DFT results

According to vdW-DF3-opt2, Mg3PdAl3Ge2 (P-62m) has a cell volume V (Z = 1) of 158.8 Å³.